Simulation summary

| Crystal | Symmetry | Case | Functional | Remark | Result |
|---|---|---|---|---|---|
| monoclinic Ti₂Nb | P2₁/m | - | r2SCAN | - | plasma energy 2.03 eV; √⟨v_F²⟩ 1.56 ×10⁵ m/s; ρ·λ 21.0 ×10⁻¹⁶ Ω m²; ħω_p,min 1.83 eV; largest principal plasma frequency 2.24 eV; resistivity scaling figure of merit ρλ for the best axis 17.5 ×10⁻¹⁶ Ω m² |
| rhombohedral Am₄ZrO₁₀ | R-3m | - | r2SCAN | - | minimum Zr–O interatomic distance 2.17 Å; minimum Am–O interatomic distance 2.31 Å |
| orthorhombic ZrGe₂ | Cmcm | - | r2SCAN | - | plasma energy 3.48 eV; √⟨v_F²⟩ 5.70 ×10⁵ m/s; ρ·λ 25.6 ×10⁻¹⁶ Ω m²; ħω_p,min 2.17 eV; largest principal plasma frequency 4.01 eV; resistivity scaling figure of merit ρλ for the best axis 19.2 ×10⁻¹⁶ Ω m² |
| Cs3Re2OF10 | I4/mmm | - | HSE06 | - | calculated Eg (direct) 1.80 eV |
| HfSc on HfO₂ | - | - | r2SCAN with HSE06 band edges | a learned potential made the glass; doubtful | barrier height ΦBp 4.49 eV |
| orthorhombic BiSc₅Te₄ | Immm | - | r2SCAN+rVV10 | - | resistivity × MFP, worst axis 16.9 ×10⁻¹⁶ Ω m² |
| rhombohedral La₃Mg₂Al₇ | R-3m | - | r2SCAN | - | plasma energy 2.98 eV; √⟨v_F²⟩ 4.55 ×10⁵ m/s; ρ·λ 27.2 ×10⁻¹⁶ Ω m²; ħω_p,min 2.83 eV; largest principal plasma frequency 3.05 eV; resistivity scaling figure of merit ρλ for the best axis 26.4 ×10⁻¹⁶ Ω m² |
| layered perovskite Sr₂RuO₄ | I4/mmm | (103) facet, terminated by half a layer of O, with Sr beneath | r2SCAN | - | mean in-plane tensile surface stress -1.0 N/m |